Simulation summary

When MgCdS2 (magnesium cadmium sulfide) in #166 is calculated with r²SCAN shifted to the HSE06 gap, the refractive index at 589 nm (across c) is 2.54 and the refractive index at 589 nm (along c) is 2.57.